Calculated properties

silver niobium vanadium sulfide Ag2NbVS4 (No. 187); r2SCAN (remark: The state that began with all its spins parallel has lost its moments, and lies 66 meV per spin above this order in r2SCAN, which is far less than parallel spins do in the model. So its spins don't follow the model, and none of these values can be relied on); Weiss temperature θW: -1390 K
gadolinium yttrium copper oxide GdYCu2O4 (No. 164); r2SCAN; Weiss temperature θW: -27 K
copper indium oxide Cu6InO8 (No. 225); r2SCAN; Weiss temperature θW: -130 K
Fr2NaFeF6 (Fm-3m); r2SCAN+U; Weiss temperature θW: -2.5 K